[DFT (r2SCAN)] MgLa3 (space group Pm-3m): unit cell volume = 135.1 Å³, number of atoms in the cell = 4
[MACE-MPA-0 (machine-learned potential)] NbCu3Se2S2 (space group Cmm2): unit cell volume (16 atoms) = 359.1 Å³
[DFT (r2SCAN)] HgMg3B6O13 (space group Cm): unit cell volume = 1300 Å³, number of formula units Z = 6, volume per atom = 9.420 Å³
[DFT (r2SCAN)] orthorhombic perovskite InLaO3: unit cell volume = 281.4 Å³, number of atoms in the cell = 20